Computed values

β-gallium oxide (C2/m), point defect Fe_i by r²SCAN with HSE06 band edges (remark: further charges may be stable) → unpaired-spin count for q = +4 2, unpaired-spin count for q = +3 5, unpaired-spin count for q = +2 4, unpaired-spin count for q = +1 3
orthorhombic Cr2IrAl2B2 (Cmmm) by r²SCAN → Drude plasma frequency 3.61 eV, √⟨v_F²⟩ 4.37 ×10⁵ m/s, electrical resistivity times electron MFP 18.3 ×10⁻¹⁶ Ω m², ω_p,min 1.59 eV, plasma frequency along the direction where it is highest 4.79 eV, resistivity scaling figure of merit ρλ for the best axis 10.6 ×10⁻¹⁶ Ω m²
tetragonal DyNiB4 (I4/mmm) by r²SCAN → shortest B–B distance 1.68 Å, minimum Ni–B interatomic distance 2.07 Å, minimum Dy–B interatomic distance 2.75 Å
orthorhombic NbTe3 (Cmcm) by r²SCAN+rVV10 → average Bader charge of Nb 1.24 e, average Bader charge of Te -0.41 e
KSbP2Se6 (P21) by r²SCAN+rVV10 → electron effective mass m_n* (density of states) 4.9 mₑ, N_C (300 K) 2.7e+20 per cm³, energy separation to the next conduction band 0.00 eV, valence-band hole effective mass 2.4 mₑ, effective hole mass for density of states calculations 2.9 mₑ, effective density of states at the valence band edge at 300 K 1.2e+20 per cm³
hexagonal CaGaGe (P63/mmc) by r²SCAN → resistivity temperature coefficient α at 300 K 0.35 % per K, volume resistivity at 77 K 22 μΩ·cm, electrical resistivity ρ at 300 K of a 8 nm wire oriented along the most favourable of the three axes 99 μΩ·cm, current-weighted electron mean free path at 300 K 6.4 nm, Drude momentum relaxation time at 300 K 8.8 fs, electronic heat conductivity λ_e at 300 K by the Wiedemann–Franz–Lorenz law 6.6 W/m-K
rhombohedral SrLiCu2 (R-3m) by MACE-MPA-0 (machine-learned potential) → elastic modulus C44 11.95 GPa, Poisson's ratio (Hill) 0.269, longitudinal sound speed in the polycrystalline material 3.592 km s⁻¹, shear sound speed (polycrystalline) 2.020 km s⁻¹, Debye temperature Θ_D from the average sound velocity 238.9 K
orthorhombic lanthanum iodide (Cmcm), at 600 K by r²SCAN+rVV10 → median velocity of phonons carrying heat along the best-conducting direction 1.2 km s⁻¹, τ_median of heat carriers along the axis of largest κ 4.5 ps
tetragonal ScRh2Si2 (I4/mmm) by r²SCAN → average Bader charge of Sc 1.66 e, average Bader charge of Rh -1.17 e, average Bader charge of Si 0.34 e
Na2LiBe2F7 (P-421m) by r²SCAN → maximum Pockels coefficient r_max 0.22 pm/V, max. electro-optic FOM (n³r) 0.51 pm/V, maximum n³r/ε with ε along the applied field 0.07 pm/V
orthorhombic ErNiSi2 (Cmcm) by r²SCAN → shear elastic modulus 72.2 GPa, Young's modulus of elasticity 184 GPa, transverse contraction ratio 0.27, ρ_calc 7.43 g cm⁻³, bulk modulus of elasticity 135 GPa, elastic anisotropy (universal index) 0.30
orthorhombic scandium oxyfluoride (Fddd) by r²SCAN → calculated largest gap near E_F 5.295 eV, calculated electronic gap between occupied and empty levels 5.295 eV
Ca2AgZn4Si3 (P-4m2) by r²SCAN → Ca-site V_zz -1.21 ×10²¹ V/m², calcium electric field gradient (EFG) asymmetry parameter 0.95, magnitude of C_Q(Ca) 1.19 MHz, highest Ca NQR frequency 0.230 MHz, Ag-site V_zz -3.49 ×10²¹ V/m², silver electric field gradient (EFG) asymmetry parameter 0.00
rhombohedral Cs3Zn2CoF9 (R-3m) by r²SCAN+U → F 2p orbital occupancy per atom 5.8, centroid of the occupied F 2p PDOS (E_VBM = 0) -3.47 eV
monoclinic MgPSe2S (C2/m), electron carriers by HSE06 + spin-orbit coupling → thermopower at 300 K for a doping level of 1e+18 cm⁻³ -581 uV/K, thermopower at 300 K for a doping level of 1e+19 cm⁻³ -383 uV/K, thermopower at 300 K for a doping level of 1e+20 cm⁻³ -193 uV/K, thermopower at 300 K for a doping level of 1e+21 cm⁻³ -52 uV/K
La3Au8In3 (Immm) by r²SCAN → R(450 nm) 49 %, R(550 nm) 61 %, R(633 nm) 67 %, R(650 nm) 67 %